First-principles data

MnMoN<sub>2</sub> in Pbcm, no. 57 by r2SCAN meta-GGA -> total magnetic moment 0.00 μB/formula unit
Mn<sub>4</sub>Mo<sub>5</sub>Ta in P4/mmm, no. 123 by WC (remark: another spin order may be lower) -> magnetic moment 4.82 μB/formula unit
Ca2FeAlO5 in Ima2 by r2SCAN meta-GGA -> magnetic moment 0.00 μB per formula unit
MnCo2Al in Fm-3m by HISS -> total moment μ<sub>tot</sub> 7.48 μB per formula unit